Formula & Space group & Functional & b-axis electron effective mass [m_e] & m_e* along c [m_e] & Electron mass parallel to the a-axis [m_e] \\
\hline
potassium perbromate & Pnma, no. 62 & r²SCAN & 0.74 & 0.82 & 0.99 \\